When YZrAs2 [R-3m] is calculated with DFT-r2SCAN, the energy above the ground-state hull is 26 meV/atom, the cohesion energy is 5.44 eV atom⁻¹, the D(E_F) is 0.44 per eV per atom, the γ_bare is 4.12 mJ/(mol K²) and the density is 6.16 g/cc.